Q: What does r²SCAN+rVV10 give for Sr3InP (C2/m)?
A: The average interband dielectric loss factor ε″ over the 800–2500 nm band is 9.3.

Q: What does PBEsol+DMFT at 600 K with a fixed double counting, paramagnetic give for tetragonal Ni₃Pd₅Ag (I4mm)?
A: The paramagnetic DMFT band gap is 0.0 eV, the largest single-axis instantaneous local moment from dynamical mean-field theory is 1.07 μB and the maximum single-axis long-lived local moment of the paramagnetic phase from DMFT is 0.70 μB.

Q: What does HSE give for LiTcF5 (C2/c)?
A: The theoretical direct band gap is 3.67 eV.

Q: What does r²SCAN give for rhombohedral YSc₂MgPd₄ (R3̄m)?
A: The ε_2^inter(0.5 eV) is 72, the ε_2^inter(0.75 eV) is 42, the ε_2^inter(1 eV) is 18, the ε_2^inter(1.25 eV) is 13, the ε_2^inter(1.5 eV) is 8.3 and the ε_2^inter(2 eV) is 6.0.

Q: What does HSE give for a Mg-site vacancy in tetragonal ordered Mg₀.₇₅Cd₀.₂₅Te (P4̄m2) (Wyckoff position 2f (0.5, 0.5, 0.25)) (remark: further charges may be stable)?
A: The E(2+/0) - E_VBM is 0.78 eV, the E_CBM - E(2+/0) is 1.99 eV, the E(0/-) - E_VBM is 0.90 eV, the E_CBM - E(0/-) is 1.87 eV, the E(-/2-) - E_VBM is 1.03 eV and the E_CBM - E(-/2-) is 1.74 eV.

Task: estimate the r²SCAN+rVV10 result for the (001) tetragonal BaSr₂SnO surface (P4/mmm) (terminated by half a layer of Sr₂O, with BaSn beneath).
Answer: isotropic surface stress f (tensile positive) 0.6 N/m

Task: estimate the DFT-LDA result for orthorhombic CaCu₂O₃ (Cmmm) (remark: doubtful: it includes the strain energy of another functional's geometry).
Answer: enthalpy of formation -1.6 eV/atom

Q: What does r²SCAN give for tetragonal ordered AlSb₀.₅As₀.₅ (P4/mmm) (uniaxial strain ε = +2.4% along [110])?
A: The average volume per atom is 21 Å³ per atom.

Q: What does r²SCAN give for hexagonal CaRh₂Si (P6₃/mmc)?
A: The enthalpy of formation is -0.9 eV/atom.

Q: What does r²SCAN with spin–orbit coupling give for positive charge carriers (holes) in monoclinic Tl₂Se₃ (C2/c) (remark: The undoped crystal's own electrons and holes change the coefficient by 10 μV/K or more up to 10¹⁸ per cm³ at 600 K and up to 10¹⁹ at 900 K, and the second set's often at heavier doping and lower temperature too. Those values, of which some even have their sign reversed, hang on the gap, and on giving electrons and holes the same relaxation time. r2SCAN usually makes a gap too narrow. HSE06 gives these bands a gap of 0.97 eV)?
A: The S (900 K, doping 1e+18 cm⁻³) is -241 μV/K, the S (900 K, doping 1e+19 cm⁻³) is 413 μV/K, the S (900 K, doping 1e+20 cm⁻³) is 362 μV/K and the S (900 K, doping 1e+21 cm⁻³) is 185 μV/K.

Q: What does r²SCAN give for AgCrTaS4 (Imma)?
A: The average Bader volume of Ag is 20.9 Å^3, the average Bader volume of Cr is 10.3 Å^3, the average Bader volume of Ta is 12.7 Å^3 and the average Bader volume of S is 23.4 Å^3.

Q: What does r²SCAN give for tetragonal Y₂AuZn₄Ga₃ (P4̄m2)?
A: The average volume per atom is 18 Å³ per atom.

Q: What does HSE give for La on Zr's site next to Sr on Zr's site in monoclinic ZrO2 (P21/c) (remark: the host may rearrange around La_Zr–Sr_Zr(-1))?
A: The metastable E(-/2-) - E_VBM is 2.23 eV and the metastable E_CBM - E(-/2-) is 2.97 eV.

Q: What does r²SCAN+rVV10 give for orthorhombic Ra₃SrS₄ (Cmmm)?
A: The mean Bader effective charge Q_B of Ra is 1.49 e, the mean Bader effective charge Q_B of Sr is 1.56 e and the mean Bader effective charge Q_B of S is -1.50 e.

Q: What does r²SCAN give for monoclinic CoNi₈Rh₄ (C2/m)?
A: The enthalpy of formation is 0.0 eV/atom.

Task: estimate the r²SCAN result for Y2Co3Si (P63/mmc).
Answer: ε_1 at 633 nm -1.0 and ε_2 at 633 nm 25